When Zr₂CuAl₄ (space group Cmcm, orthorhombic) is calculated with DFT (r2SCAN), the real relative permittivity (n² − k²) at 633 nm is 7.0 and the imaginary part of the relative permittivity at 633 nm is 22.
We ran DFT (r2SCAN) on Sc₆IrZn₅ (space group Cmmm, orthorhombic) and found that its real relative permittivity (n² − k²) at 633 nm is 0.90 and its imaginary part of the relative permittivity at 633 nm is 17.